HgAgO (No. 216) by SevenNet-0 (machine-learned potential) => unit cell volume 203.7 Å³, number of atoms in the cell 12